KLi2As (Pmmn, orthorhombic) by LDA => unit-cell volume (8 atoms) 173.5 Å³, volume per atom 21.69 Å³
Pd3ZnO4 (Pm-3n, cubic) by SevenNet-0 (machine-learned potential) => cell volume 191.3 Å³, number of atoms in the cell 16, volume per atom 11.95 Å³
zircon-type scandium(III) phosphate by r2SCAN => unit cell volume 251.8 Å³, number of atoms in the cell 24
triclinic disilver dimolybdate by r2SCAN+U => unit-cell volume 293.0 Å³, number of atoms in the cell 22, volume per atom 13.32 Å³
TaRuC2 (P-6, hexagonal) by r2SCAN => volume of the conventional unit cell 135.1 Å³, number of atoms in the cell 12
K6Au4BrCl (I4/mmm, tetragonal) by PBEsol+D3 => volume of the conventional unit cell 635.0 Å³, number of formula units Z 2
Cs2RbInF6 (Fm-3m, cubic) by PET-OMAD-S (machine-learned potential) => unit cell volume 840.7 Å³, number of formula units Z 4
Ba2AuP (Fm-3m, cubic) by r2SCAN => unit cell volume (16 atoms) 489.7 Å³
Rb2TlBr3 (Immm, orthorhombic) by HSE06 => unit-cell volume 491.8 Å³, number of atoms in the cell 12
dineodymium tritelluride (Pnma, orthorhombic) by PBE0 => cell volume V (Z = 4) 653.8 Å³
TiIr7 (Fm-3m, cubic) by optB86b-vdW => unit-cell volume (Z = 4) 459.8 Å³
ordered ZnS0.5Se0.5 (R3m, rhombohedral) by Stillinger-Weber (force field) => cell volume V (hexagonal axes) 257.1 Å³, number of atoms in the cell 12
BiNbO4 (C2/c) by r2SCAN => cell volume V (Z = 4) 316.1 Å³, volume per atom 13.17 Å³
Ni3In2Rh3O12 (R3) by r2SCAN => unit cell volume (hexagonal axes, Z = 3) 633.6 Å³
Cu2Ga2SeS3 (C2) by HSEsol => volume of the unit cell 304.5 Å³, number of formula units Z 2
NaCaIrH6 (I-4m2) by HSE06 => volume of the conventional unit cell (Z = 2) 186.1 Å³